Calculated properties

PtGeSe [Pca21, no. 29] by r2SCAN → DOS effective mass m_d* of the conduction band 0.47 m₀, electron effective density of states (Nc) at room temperature 8e+18 cm^-3, spacing of the two lowest CBs 0.27 eV, hole mass 0.34 m₀, valence-band density-of-states effective mass 1.0 m₀, effective density of states at the valence band edge at room temperature 2.5e+19 cm^-3
tetragonal SrSnO3 [I4/mcm], N on O's site, site 4a at 0 0 0.25 by r2SCAN with HSE06 band edges → ε(+3/+2) − E_v 0.92 eV, E_c − ε(+3/+2) 2.56 eV, ε(+2/+1) − E_v 1.07 eV, E_c − ε(+2/+1) 2.41 eV, E_c − ε(+1/0) 2.13 eV, ε(0/−1) − E_v 2.32 eV
Cs2NaLi2Br5 [P1, no. 1], +3% strain applied along the [100] axis by HSE12 → computed energy gap 5.76 eV
SrRhGe [P4/nmm, no. 129] by r2SCAN+rVV10 → Sr-4d N(E_F) per eV per Sr atom 0.57, Rh-4d N(E_F) per eV per Rh atom 0.30, Ge-4s N(E_F) per eV per Ge atom 0.049, Ge-4p N(E_F) per eV per Ge atom 0.26
Ba5Au2Sn [I4/mcm, no. 140] by r2SCAN → net magnetization 0.04 μB per atom
MoPt5Zn4 [P4/mmm, no. 123] by r2SCAN → reflectance at 450 nm 53 %, reflectance at 550 nm 62 %, reflectance at 633 nm 67 %, reflectance at 650 nm 67 %
Fr3MnH5 [I4/mcm, no. 140] by r2SCAN+rVV10 → DOS effective mass m_d* of the conduction band 5.9 m₀, electron effective density of states (Nc) at room temperature 3.6e+20 cm^-3, spacing of the two lowest conduction bands in the spin channel of the CBM 0.00 eV, hole mass 0.68 m₀, valence-band density-of-states effective mass 0.65 m₀, effective density of states at the valence band edge at room temperature 1.3e+19 cm^-3
Nb4Ir5Ga [Pmmm, no. 47] by r2SCAN → niobium 4d occupation number per atom 4.2, occupied Nb 4d band centre relative to E_F -2.87 eV, iridium 5d occupation number per atom 7.9, occupied Ir 5d band centre relative to E_F -3.25 eV, gallium 4s occupation number per atom 1.1, occupied Ga 4s band centre relative to E_F -7.65 eV
HgCd3Te4 [P-43m, no. 215], Te-on-Cd antisite defect by HSE06 → ε(+2/+1) − E_v 0.24 eV, E_c − ε(+2/+1) 0.88 eV, ε(+1/0) − E_v 0.39 eV, E_c − ε(+1/0) 0.73 eV
SnSi3S8 [C2, no. 5], at the lattice parameters of SnSi3Se8 by PBE0 → computed energy gap 4.24 eV
beta-TaNO [P21/c], Sb substituting for N, 1 in 16 by r2SCAN (remark: doubtful: the cell isn't fully relaxed) → computed maximum gap around the Fermi energy 0.887 eV, computed E_LUMO − E_HOMO 0.887 eV [lab value: undoped TaNO (P21/c): band gap = 2.4 eV (powder, metal-loaded photocatalyst)]
SrCaF4 [R-3m, no. 166], F interstitial by r2SCAN with HSE06 band edges → zero-phonon line for electron capture in charge state 0 7.07 eV, d_FC (electron capture, initial charge state 0) 2.37 eV, average phonon energy for electron capture in charge state 0 51 meV, Huang–Rhys factor (lower bound) for electron capture in the 0 charge state 46.8, PL peak position for radiative electron capture by the 0 charge state 4.70 eV